Within r²SCAN, La4Ga6O15 [Ima2] is found to have an average self-force constant of La of 181 N/m, an average self-force constant of Ga of 358 N/m and an average self-force constant of O of 206 N/m. Within r²SCAN+rVV10, CdIn2Se4 [P-42m] is found to have an average self-force constant of Cd of 92 N/m, an average self-force constant of In of 140 N/m and an average self-force constant of Se of 116 N/m. YMnAlS4 [Imma] was studied in r²SCAN, where its average self-force constant of Y equals 153 N/m, its average self-force constant of Mn equals 56 N/m, its average self-force constant of Al equals 163 N/m and its average self-force constant of S equals 119 N/m. Mg2InPN4 [Pmn21] was studied in r²SCAN, where its average self-force constant of Mg equals 191 N/m, its average self-force constant of In equals 238 N/m, its average self-force constant of P equals 668 N/m and its average self-force constant of N equals 324 N/m. Within r²SCAN, Rb2Pd3S4 [Fddd] is found to have an average self-force constant of Rb of 20 N/m, an average self-force constant of Pd of 187 N/m and an average self-force constant of S of 130 N/m. Within r²SCAN, ScPdGe [P-62m] is found to have an average self-force constant of Sc of 106 N/m, an average self-force constant of Pd of 100 N/m and an average self-force constant of Ge of 147 N/m. As2SeS2 [P21/c] was studied in r²SCAN+rVV10, where its average self-force constant of As equals 162 N/m, its average self-force constant of Se equals 113 N/m and its average self-force constant of S equals 126 N/m. Within r²SCAN, NaBaBO3 [C2/m] is found to have an average self-force constant of Na of 58 N/m, an average self-force constant of Ba of 111 N/m, an average self-force constant of B of 607 N/m and an average self-force constant of O of 274 N/m.